Q: What does r2SCAN give for Sr2Zn2TiN4 (Aea2)?
A: The formation energy per atom is -0.88 eV/atom.

Task: estimate the r2SCAN result for Ni4Pt5 (C2/m).
Answer: formation energy per atom -0.09 eV/atom

Q: What does PBEsol give for LaRhGa2 (Cmmm)?
A: The formation energy per atom is -0.75 eV/atom.

Task: estimate the r2SCAN result for As3BaMo3 (P63/m).
Answer: formation energy per atom -0.57 eV/atom

Q: What does r²SCAN+U+rVV10 give for Cl6NaRb2Ti (C2/m)?
A: The formation energy per atom is -2.12 eV/atom.

Task: estimate the PBEsol result for ordered PtCoSi0.75Ge0.25 (Pm).
Answer: formation energy per atom -0.45 eV/atom

Task: estimate the r²SCAN+rVV10 result for TlPdSe (C2/m).
Answer: formation energy per atom -0.38 eV/atom

Q: What does r²SCAN+U give for TiPO4 (C2/c)?
A: The formation energy per atom is -2.83 eV/atom.